First-principles data

La₂OS₂ (Cmc2₁), T = 600 K | r2SCAN | lattice thermal conductivity along the a axis within a single 100 nm grain: 1.5 W/m-K | lattice thermal conductivity along the b axis within a single 100 nm grain: 0.71 W/m-K | intragrain lattice thermal conductivity along c for a grain size of 100 nm: 0.91 W/m-K
Ba3In(BO3)3 (R-3), at 600 K | r2SCAN | lattice thermal conductivity along the a axis within a single 100 nm grain: 1.2 W/m-K | lattice thermal conductivity along the b axis within a single 100 nm grain: 1.2 W/m-K | intragrain lattice thermal conductivity along c for a grain size of 100 nm: 1.4 W/m-K
CuMgP₂O₇ (P-1), T = 300 K | r2SCAN | lattice thermal conductivity along the a axis within a single 100 nm grain: 3.4 W/m-K | lattice thermal conductivity along the b axis within a single 100 nm grain: 3.9 W/m-K | intragrain lattice thermal conductivity along c for a grain size of 100 nm: 2.9 W/m-K
Ga₂Te₅ (Cmc2₁), T = 300 K | r2SCAN+rVV10 | lattice thermal conductivity along the a axis within a single 100 nm grain: 4.3 W/m-K | lattice thermal conductivity along the b axis within a single 100 nm grain: 0.89 W/m-K | intragrain lattice thermal conductivity along c for a grain size of 100 nm: 0.42 W/m-K
ZnGaAlS₄ (I-4), T = 300 K | r2SCAN | lattice thermal conductivity along the a axis within a single 100 nm grain: 4.8 W/m-K | lattice thermal conductivity along the b axis within a single 100 nm grain: 4.8 W/m-K | intragrain lattice thermal conductivity along c for a grain size of 100 nm: 6.2 W/m-K
Ba₃Ge₆O₉N₄ (P3), T = 600 K | r2SCAN | lattice thermal conductivity along the a axis within a single 100 nm grain: 1.1 W/m-K | lattice thermal conductivity along the b axis within a single 100 nm grain: 1.1 W/m-K | intragrain lattice thermal conductivity along c for a grain size of 100 nm: 0.75 W/m-K
1T-ZrS₂ (P-3m1), T = 300 K | r2SCAN+rVV10 | lattice thermal conductivity along the a axis within a single 100 nm grain: 8.7 W/m-K | lattice thermal conductivity along the b axis within a single 100 nm grain: 8.7 W/m-K | intragrain lattice thermal conductivity along c for a grain size of 100 nm: 1.5 W/m-K
ZnCrN2 (Pna21), at 600 K | r2SCAN | lattice thermal conductivity along the a axis within a single 100 nm grain: 6.9 W/m-K | lattice thermal conductivity along the b axis within a single 100 nm grain: 6.7 W/m-K | intragrain lattice thermal conductivity along c for a grain size of 100 nm: 6.9 W/m-K
Ba₂MgBiSb (Cmc2₁), T = 300 K | r2SCAN+rVV10 | lattice thermal conductivity along the a axis within a single 100 nm grain: 1.5 W/m-K | lattice thermal conductivity along the b axis within a single 100 nm grain: 0.72 W/m-K | intragrain lattice thermal conductivity along c for a grain size of 100 nm: 1.1 W/m-K
Mn₂AlCr₃Se₈ (R-3m), T = 600 K | r2SCAN | lattice thermal conductivity along the a axis within a single 100 nm grain: 3.0 W/m-K | lattice thermal conductivity along the b axis within a single 100 nm grain: 3.0 W/m-K | intragrain lattice thermal conductivity along c for a grain size of 100 nm: 2.9 W/m-K
SnGeO₄ (Cmmm), T = 600 K | r2SCAN | lattice thermal conductivity along the a axis within a single 100 nm grain: 10 W/m-K | lattice thermal conductivity along the b axis within a single 100 nm grain: 8.2 W/m-K | intragrain lattice thermal conductivity along c for a grain size of 100 nm: 13 W/m-K
alpha-FeSO₄, T = 600 K | r2SCAN+U | lattice thermal conductivity along the a axis within a single 100 nm grain: 3.0 W/m-K | lattice thermal conductivity along the b axis within a single 100 nm grain: 2.1 W/m-K | intragrain lattice thermal conductivity along c for a grain size of 100 nm: 2.3 W/m-K
MgInAlSe₄ (I-4), T = 600 K | r2SCAN+rVV10 | lattice thermal conductivity along the a axis within a single 100 nm grain: 1.5 W/m-K | lattice thermal conductivity along the b axis within a single 100 nm grain: 1.5 W/m-K | intragrain lattice thermal conductivity along c for a grain size of 100 nm: 2.1 W/m-K
BaAl₂S₄ (I422), T = 600 K | r2SCAN+rVV10 | lattice thermal conductivity along the a axis within a single 100 nm grain: 1.0 W/m-K | lattice thermal conductivity along the b axis within a single 100 nm grain: 1.0 W/m-K | intragrain lattice thermal conductivity along c for a grain size of 100 nm: 4.2 W/m-K
CuGaSiSe₄ (I-4), T = 600 K | r2SCAN | lattice thermal conductivity along the a axis within a single 100 nm grain: 1.8 W/m-K | lattice thermal conductivity along the b axis within a single 100 nm grain: 1.8 W/m-K | intragrain lattice thermal conductivity along c for a grain size of 100 nm: 2.5 W/m-K
Ba₃HfZr₂O₉ (P-3m1), T = 600 K | r2SCAN | lattice thermal conductivity along the a axis within a single 100 nm grain: 2.3 W/m-K | lattice thermal conductivity along the b axis within a single 100 nm grain: 2.3 W/m-K | intragrain lattice thermal conductivity along c for a grain size of 100 nm: 2.2 W/m-K
Au7P10I (P-31m), at 600 K | r2SCAN | lattice thermal conductivity along the a axis within a single 100 nm grain: 0.98 W/m-K | lattice thermal conductivity along the b axis within a single 100 nm grain: 0.98 W/m-K | intragrain lattice thermal conductivity along c for a grain size of 100 nm: 1.7 W/m-K
GeSbSe (Pnna), T = 300 K | r2SCAN+rVV10 | lattice thermal conductivity along the a axis within a single 100 nm grain: 1.5 W/m-K | lattice thermal conductivity along the b axis within a single 100 nm grain: 1.8 W/m-K | intragrain lattice thermal conductivity along c for a grain size of 100 nm: 0.29 W/m-K
Y₃Mg₂TiS₈ (R-3m), T = 300 K | r2SCAN | lattice thermal conductivity along the a axis within a single 100 nm grain: 3.6 W/m-K | lattice thermal conductivity along the b axis within a single 100 nm grain: 3.6 W/m-K | intragrain lattice thermal conductivity along c for a grain size of 100 nm: 3.4 W/m-K
AgScHfS4 (Imma), at 300 K | r2SCAN | lattice thermal conductivity along the a axis within a single 100 nm grain: 1.9 W/m-K | lattice thermal conductivity along the b axis within a single 100 nm grain: 1.8 W/m-K | intragrain lattice thermal conductivity along c for a grain size of 100 nm: 1.4 W/m-K
beta-CsBiS₂ (P2₁/c), T = 300 K | r2SCAN+rVV10 | lattice thermal conductivity along the a axis within a single 100 nm grain: 0.29 W/m-K | lattice thermal conductivity along the b axis within a single 100 nm grain: 0.45 W/m-K | intragrain lattice thermal conductivity along c for a grain size of 100 nm: 0.45 W/m-K
MgSeO₄ (Pnma), T = 300 K | r2SCAN | lattice thermal conductivity along the a axis within a single 100 nm grain: 2.8 W/m-K | lattice thermal conductivity along the b axis within a single 100 nm grain: 2.2 W/m-K | intragrain lattice thermal conductivity along c for a grain size of 100 nm: 2.2 W/m-K
Ca₂ZnAs₂ (Cmc2₁), T = 300 K | r2SCAN | lattice thermal conductivity along the a axis within a single 100 nm grain: 2.6 W/m-K | lattice thermal conductivity along the b axis within a single 100 nm grain: 1.2 W/m-K | intragrain lattice thermal conductivity along c for a grain size of 100 nm: 1.8 W/m-K
ZrPN3 (C2/c), at 600 K | r2SCAN | lattice thermal conductivity along the a axis within a single 100 nm grain: 2.8 W/m-K | lattice thermal conductivity along the b axis within a single 100 nm grain: 2.6 W/m-K | intragrain lattice thermal conductivity along c for a grain size of 100 nm: 5.1 W/m-K